First-principles data

| Formula | Space group | Functional | Result |
|---|---|---|---|
| MgZn3In4As4Se4 | R3m, no. 160 | PBEsol | unit cell volume (hexagonal axes) 1246 Å³; number of formula units Z 3 |
| NaSe3 | Imm2, no. 44 | PBEsol | volume of the unit cell 198.6 Å³; number of atoms in the cell 8 |
| Cs4SiTe4 | P-43n, no. 218 | r2SCAN+rVV10 | unit cell volume (Z = 8) 3420 Å³ |
| Nb6AlGa | Pm-3, no. 200 | MS0 | unit cell volume (8 atoms) 136.6 Å³ |
| SnGeSi4O12 | C2, no. 5 | PET-OMat-S+D3(BJ) (machine-learned potential) | unit cell volume (36 atoms) 484.4 Å³ |
| GaAlSe3 | R3c, no. 161 | LDA | unit-cell volume (hexagonal axes) 608.2 Å³; number of atoms in the cell 30; volume per atom 20.27 Å³ |
| Li2CdPbO4 | P2/m, no. 10 | MACE-MPA-0 (machine-learned potential) | volume of the unit cell (Z = 1) 97.09 Å³; volume per atom 12.14 Å³ |
| In2AlGa3As4P2 | Cm, no. 8 | HSE06 | cell volume (24 atoms) 572.3 Å³; volume per atom 23.85 Å³ |